r2SCAN+rVV10 gives orthorhombic Mg2CdTeSe2 (Pmn21) a unit cell volume (12 atoms) of 345.2 Å³.
PBEsol gives orthorhombic Zr2Sn intermetallic (Pnma) a unit cell volume of 259.5 Å³ and a number of formula units Z of 4.
r2SCAN predicts that monoclinic Sc4Ga2S (scandium gallium sulfide) (C2/m) has a unit cell volume (Z = 2) of 278.6 Å³.
r2SCAN predicts that trigonal NiAuGe2 (nickel gold germanide) (P-3m1) has a unit cell volume of 64.80 Å³, a number of formula units Z of 1 and a volume per atom of 16.20 Å³.